Computed values

CuLaO [P4/nmm, no. 129] | PBEsol | unit cell volume (Z = 2): 115.0 Å³
ZrYGe [P4/nmm, no. 129] | PET-MAD-S 1.6 (machine-learned potential) | cell volume (6 atoms): 140.2 Å³
CoO$_{2}$ [I4$_{1}$/amd, no. 141] | r²SCAN+U | volume of the unit cell: 245.3 Å³ | number of formula units Z: 8 | volume per atom: 10.22 Å³
PdHfSi [Pnma, no. 62] | CHGNet 0.3.0 (machine-learned potential) | conventional cell volume (12 atoms): 195.2 Å³
Cu$_{4}$CaP$_{2}$ [R$\bar{3}$m, no. 166] | PBEsol | conventional cell volume (hexagonal axes): 301.3 Å³ | number of formula units Z: 3 | volume per atom: 14.35 Å³
ZrSnCl$_{6}$ [R$\bar{3}$, no. 148] | SOGGA | unit-cell volume (hexagonal axes): 648.2 Å³ | number of atoms in the cell: 24
Sr$_{6}$Se$_{3}$TeS$_{2}$ [C2/m, no. 12] | PET-OMAD-S (machine-learned potential) | volume of the conventional unit cell (24 atoms): 713.1 Å³ | volume per atom: 29.71 Å³
Ti$_{2}$CSb [P6$_{3}$/mmc, no. 194] | r2SCAN | volume of the unit cell (8 atoms): 119.4 Å³
Ti$_{3}$C$_{2}$ [R$\bar{3}$m, no. 166] | PBEsol | volume of the conventional unit cell (hexagonal axes, Z = 3): 176.6 Å³
Fe$_{2}$Ni$_{3}$Co [P2/m, no. 10] | SevenNet-l3i5 (machine-learned potential) | cell volume: 67.34 Å³ | number of atoms in the cell: 6 | volume per atom: 11.22 Å³
Ca3Ir4Ge4 [I-43m] | r2SCAN | unit-cell volume: 435.8 Å³ | number of atoms in the cell: 22
Ga$_{3}$Be$_{4}$Ge$_{2}$As$_{3}$Te$_{4}$ [P222$_{1}$, no. 17] | r²SCAN+rVV10 | unit-cell volume: 721.6 Å³ | number of atoms in the cell: 32
double perovskite WMgCa$_{2}$O$_{6}$ | SevenNet-l3i5 (machine-learned potential) | volume of the conventional unit cell (Z = 2): 241.2 Å³
Ta$_{3}$Sr$_{4}$NaO$_{12}$ [Im$\bar{3}$m, no. 229] | MACE-MPA-0 (machine-learned potential) | unit-cell volume (Z = 2): 554.5 Å³ | volume per atom: 13.86 Å³
Cu$_{7}$Ni$_{5}$ [P3m1, no. 156] | PET-OMat-S (machine-learned potential) | unit cell volume: 135.7 Å³ | number of atoms in the cell: 12
normal spinel In$_{2}$MgS$_{4}$ | PET-MAD-S 1.6 (machine-learned potential) | volume of the conventional unit cell (Z = 8): 1258 Å³ | volume per atom: 22.47 Å³
2H-WSe$_{2}$ [P6$_{3}$/mmc, no. 194] | optB88-vdW | conventional cell volume: 127.9 Å³ | number of atoms in the cell: 6 | volume per atom: 21.32 Å³
In2GaNSb2 [P3m1] | LDA | unit cell volume: 150.3 Å³ | number of formula units Z: 1
Al$_{5}$CuIr [Cm, no. 8] | PBEsol | volume of the conventional unit cell (14 atoms): 209.1 Å³
Ge$_{2}$Si [I4/mmm, no. 139] | GFN1-xTB (tight binding) | cell volume V: 126.8 Å³ | number of formula units Z: 2
Ti$_{2}$La$_{2}$O$_{7}$ [P2$_{1}$, no. 4] | LDA | unit cell volume (Z = 4): 533.3 Å³
V$_{2}$MnO$_{5}$ [Cmcm, no. 63] | r²SCAN+U | volume of the conventional unit cell: 365.8 Å³ | number of formula units Z: 4
ordered Ba$_{0.25}$Sr$_{0.75}$CaSn [Pm, no. 6] | HSE06 | unit cell volume (12 atoms): 432.6 Å³
In$_{2}$AuNi [P$\bar{3}$m1, no. 164] | HSE06 | unit cell volume: 79.12 Å³ | number of atoms in the cell: 4 | volume per atom: 19.78 Å³